Simulation summary

Compound; Symmetry; Functional; Remark; Result
Fe3Si5; I4/mcm, No. 140; r²SCAN; -; "unit cell volume 374.7 Å³; number of formula units Z 4"
Co4GaSe8; F-43m, No. 216; r²SCAN; -; "volume of the conventional unit cell 1016 Å³; number of formula units Z 4; volume per atom 19.53 Å³"
Ti2CO2; C2/m, No. 12; r2SCAN+rVV10; -; unit-cell volume (20 atoms) 229.2 Å³
K2OsH5Br; I4mm, No. 107; RPBE; not the ground state; "volume of the unit cell 365.1 Å³; number of atoms in the cell 18"
BaAsP2; P-1, No. 2; r²SCAN; -; conventional cell volume (8 atoms) 208.4 Å³
ζ′-Au5Sn; -; MACE-MPA-0 (machine-learned potential); -; "conventional cell volume (hexagonal axes) 342.1 Å³; number of formula units Z 3"
Sc3Zr; Cmmm, No. 65; PET-OMat-S (machine-learned potential); -; unit cell volume (Z = 2) 191.8 Å³
Ga3P2N; Cmc21, No. 36; PET-OMAD-S (machine-learned potential); -; "unit cell volume (Z = 4) 398.9 Å³; volume per atom 16.62 Å³"
Rh2Ni4In2BC; I4/mmm; SOGGA11; -; unit cell volume (Z = 2) 261.9 Å³
MoReS4; Cc, No. 9; rev-vdW-DF2; -; "cell volume 423.7 Å³; number of atoms in the cell 24"
Zr2NiRh; P21/m, No. 11; r²SCAN; -; "conventional cell volume (Z = 2) 138.9 Å³; volume per atom 17.36 Å³"
La2IrPd3In2; P3m1, No. 156; r²SCAN; -; "unit-cell volume 175.4 Å³; number of atoms in the cell 8; volume per atom 21.93 Å³"
ordered GaTe0.5S0.5; Fmmm, No. 69; DFT-LDA; -; "volume of the unit cell 746.7 Å³; number of atoms in the cell 32; volume per atom 23.34 Å³"
VRhSb; F-43m, No. 216; DFT-LDA; -; cell volume V (12 atoms) 211.5 Å³
ordered Ta0.5Nb0.5N; Cm, No. 8; GGA-PBEsol; -; "unit cell volume 170.4 Å³; number of atoms in the cell 16"
LiNi2Sn; Fm-3m, No. 225; GGA-PBEsol; -; "unit cell volume 207.3 Å³; number of atoms in the cell 16"
La2Pd5Pt3Al6; Pm, No. 6; SevenNet-0 (machine-learned potential); -; "unit cell volume 289.8 Å³; number of formula units Z 1"
VRu; Imma, No. 74; PET-OMat-S (machine-learned potential); -; "cell volume V 108.5 Å³; number of atoms in the cell 8; volume per atom 13.56 Å³"
Ca2LaRu; Pnma, No. 62; r²SCAN; -; "unit cell volume 500.0 Å³; number of formula units Z 4"
Hf2MoO5; P-1; r²SCAN; -; "unit cell volume 197.0 Å³; number of atoms in the cell 16"
Ni3Co4Ge2; P-3m1, No. 164; HISS; doubtful; unit cell volume (Z = 1) 110.5 Å³
GeSnSSe; P4/mmm, No. 123; GGA-PBE; -; "unit cell volume 95.80 Å³; number of formula units Z 1; volume per atom 23.95 Å³"
C15 EuPt2; -; r²SCAN; -; unit cell volume (Z = 8) 464.4 Å³
InAlNAs; P3m1, No. 156; MACE-MPA-0 (machine-learned potential); -; "volume of the unit cell 76.70 Å³; number of atoms in the cell 4; volume per atom 19.17 Å³"